Simulation summary

With vdW-DF-cx, we obtain for orthorhombic IrTe₂ in Pnma a magnetic moment of 0.00 μB per formula unit.
With r2SCAN, we obtain for tetragonal Hf₂GeAs₃ in P4̄m2 a magnetic moment of 0.00 μB per formula unit.
With r2SCAN, we obtain for MgGeF6 in Pna21 a magnetic moment of 0.00 μB per formula unit.
With r²SCAN+rVV10, we obtain for tetragonal Be₄Sb₂Te₃ in I4₁/amd a magnetic moment of 0.00 μB per formula unit.
Calculations on BaBi2 in P21/m with r²SCAN+rVV10 yield a magnetic moment of 0.00 μB per formula unit.
Calculations on orthorhombic CaTiN₂ in Pmmn with r2SCAN yield a magnetic moment of 0.00 μB per formula unit.
With r2SCAN, we obtain for hexagonal FeNiP in P6̄2m a magnetic moment of 0.00 μB per formula unit.
Calculations on trigonal Ga₅TiO₄ in P3̄m1 with r2SCAN (remark: the magnetic order is undecided) yield a magnetic moment of 0.00 μB per formula unit.
Calculations on monoclinic InSnI₂Cl in Cm with HSEsol yield a magnetic moment of 0.00 μB per formula unit.
With r²SCAN+rVV10, we obtain for cubic perovskite AgZnF₃ a magnetic moment of 0.00 μB per formula unit.
With r2SCAN, we obtain for tetragonal LiCoAs in P4/nmm a magnetic moment of 0.00 μB per formula unit.
With r²SCAN+U, we obtain for rhombohedral Li₄Mn₃F₁₂ in R3̄ a magnetic moment of 0.00 μB per formula unit.
With r2SCAN, we obtain for cubic LaFe₂ in Fd3̄m a magnetic moment of 4.09 μB per formula unit.
Calculations on tetragonal LaTiGe in P4/nmm with HSE12s (remark: doubtful; other calculations of this phase find no net moment) yield a magnetic moment of 0.96 μB per formula unit.
Calculations on rhombohedral Zr₂CrFe₃ in R3̄m with PBEsol (remark: not the ground state) yield a magnetic moment of 1.76 μB per formula unit.
With revPBE, we obtain for rhombohedral PtFe in R3̄m a magnetic moment of 3.14 μB per formula unit.
Calculations on BaMoV2O8 in P-3m1 with HSE12 (remark: another spin order may be lower) yield a magnetic moment of 2.00 μB per formula unit.
Calculations on Rb2MoO4 in Fd-3m with r2SCAN yield a magnetic moment of 0.00 μB per formula unit.
With r2SCAN, we obtain for trigonal NiPd₂Si₆ in P3̄m1 a magnetic moment of 0.00 μB per formula unit.
With r²SCAN+rVV10, we obtain for tetragonal ZrOTe in P4/nmm a magnetic moment of 0.00 μB per formula unit.
With r²SCAN+rVV10, we obtain for orthorhombic Ge₄Se₇F₂ in C222₁ a magnetic moment of 0.00 μB per formula unit.
Calculations on trigonal Ba₃Nb₂VO₉ in P3̄m1 with r²SCAN+U yield a magnetic moment of 0.00 μB per formula unit.
Calculations on triclinic Fe₁₁O₁₂ in P1̄ with r²SCAN+U+rVV10 yield a magnetic moment of 0.00 μB per formula unit.
With PBE, we obtain for tetragonal Na₂SeO₄ in I4̄2d a magnetic moment of 0.00 μB per formula unit.